[r²SCAN] Ta5V in Cmcm: ΔE_hull = 77 meV/atom, cohesive energy = 7.37 eV atom⁻¹, Fermi-level density of states = 0.49 per eV per atom, bare electronic specific heat coefficient γ = 6.90 mJ/(mol K²), D_calc = 15 g/cc, formation energy with SOC = 0.030 eV atom⁻¹
[PBEsol, quasi-harmonic to first order, at constant pressure, with the electrons' part, if any] hexagonal Y3FeAl3Si2 in #189: isobaric heat capacity Cp at 300 K (PBEsol) = 208.8 J/(mol K)